Calculated properties

beta-Ba2TiO4
functional: PBE
a: 6.211 Å
lattice parameter c: 11.959 Å
lattice angle β: 117.46 deg

BaRhF6 [R-3m]
functional: r2SCAN
a: 7.470 Å
lattice parameter c: 7.185 Å